Computed values

SevenNet-l3i5 (machine-learned potential) predicts that As1 In2 P1 (P-4m2, No. 115) has a cell volume V of 112.1 Å³, a number of formula units Z of 1 and a volume per atom of 28.04 Å³.
r2SCAN+rVV10 gives Ba2 In1 Se5 Zr1 (Cmc21, No. 36) a cell volume V (36 atoms) of 1035 Å³ and a volume per atom of 28.74 Å³.
SevenNet-l3i5 (machine-learned potential) predicts that ordered Zn0.75Cd0.25S0.25Se0.75 (R3m, No. 160) has a cell volume V (hexagonal axes) of 524.0 Å³, a number of atoms in the cell of 24 and a volume per atom of 21.83 Å³.
DFT-PBEsol gives Er1 O8 Rb3 V2 (P-3m1, No. 164) (remark: not the ground state) a cell volume V (14 atoms) of 239.1 Å³.